{"compound": "C2NbTa3", "space_group": "P3m1", "method": "RPBE", "unit cell volume [Å³]": 85.24, "number of formula units Z": 1}
{"compound": "HgSe2Zn", "space_group": "R3m", "method": "SevenNet-l3i5 (machine-learned potential)", "unit cell volume (hexagonal axes) [Å³]": 325.6, "number of formula units Z": 3}